Computed values

| crystal | space group | method | result |
|---|---|---|---|
| ZnPtZr | P63/mmc | r2SCAN meta-GGA | unit-cell volume (6 atoms) 100.1 Å³ |
| La3PdO6 | R-3 | r2SCAN meta-GGA | unit cell volume (hexagonal axes) 931.2 Å³; number of formula units Z 6 |
| Si2CO6 | C2 | PET-OMat-S (machine-learned potential) | unit cell volume (Z = 2) 192.3 Å³; volume per atom 10.68 Å³ |
| CoTa2 | I4/mcm | r2SCAN meta-GGA | unit-cell volume 183.5 Å³; number of atoms in the cell 12; volume per atom 15.29 Å³ |
| C11b Al2Fe | - | MACE-MPA-0 (machine-learned potential) | unit cell volume 74.59 Å³; number of atoms in the cell 6 |
| Rh2CoSe4 | C2/m | r2SCAN meta-GGA | volume of the conventional unit cell (Z = 2) 260.3 Å³; volume per atom 18.59 Å³ |
| Pd5Mo | Cmmm | PET-MAD-S 1.6 (machine-learned potential) | cell volume (12 atoms) 179.3 Å³ |
| germanium(IV) oxide (GeO2) | C2/c | PW91 | cell volume V 401.9 Å³; number of formula units Z 8 |